Calculated properties

1. KHgICl2 [P21/m]: r2SCAN+rVV10 d_NN(Hg–Cl) 2.50 Å, d_NN(Hg–I) 2.66 Å, d_NN(K–Cl) 3.11 Å
2. AlCr5Se8 [F-43m], at 600 K: r2SCAN κ_ph 4.7 W/m-K, monoisotopic lattice thermal conductivity 4.8 W/m-K, lattice thermal conductivity at a grain size of 100 nm 2.7 W/m-K, phononic thermal diffusivity 2.5 mm²/s, volumetric heat capacity at constant volume 1.91 MJ/(m³ K), anharmonic linewidth/frequency (heat-capacity-weighted, %) 1.6